Computed values

YGe$_3$ in Cmcm (at a temperature of 300 K) was studied in r2SCAN, where its median phonon group velocity (heat-carrying modes, κ$_{max}$ direction) equals 1.6 km/s and its median lifetime of heat-carrying phonons along the direction of highest thermal conductivity equals 2.6 ps.